Computed values

| formula | symmetry | system | functional | result |
|---|---|---|---|---|
| Nb5S4 | I4/m | (110) surface | the study of adsorption in HSE06+D4 (starting from r2SCAN's structures) | adsorption energy of H by HSE06+D4 -0.11 eV |
| Sn3Ir2Ti3 | P-62m, #189 | - | r2SCAN meta-GGA | permittivity at 633 nm (ε1) 6.5; permittivity at 633 nm (ε2) 30 |
| RuFe4Nb (1 1 0) | F-43m, #216 | terminated by half a plane of Fe over NbFe2Ru | r2SCAN meta-GGA | mean surface energy 2.58 J/m²; mean tensile surface stress averaged over directions 2.4 N/m |
| C6H4Cl2N2NiS | Pmma, #51 | - | r2SCAN+rVV10 | magnon bandwidth 30 meV; fastest magnon speed 3.6 km/s |
| Rh3MgLa2P4 | P-4m2, #115 | - | r2SCAN meta-GGA | unscreened plasma energy of free electrons 3.97 eV; least unscreened plasma energy over polarisations 2.52 eV; lowest plasmon 16.62 eV; sunlight absorbed by an opaque piece 50 %; daylight through a 10 nm film 40 %; width of hyperbolic range 0.00 eV |
| Sc2CrTeO8 | Cmmm | - | r2SCAN meta-GGA | isochoric specific heat at 298 K 0.552 J/(g K) |
| β-osmium tetraphosphide | - | - | B3LYP | median energy of the optical transitions 5.748 eV |
| K2BF6 | Cm, #8 | - | r2SCAN meta-GGA | electron density of states mass 31 m_e; effective density of conduction states at 300 K 4.4e+21 per cm³; hole mass 36 m_e; hole density of states mass 19 m_e; effective density of valence states at 300 K 2e+21 per cm³; distance to the next valence band of its spin 0.01 eV |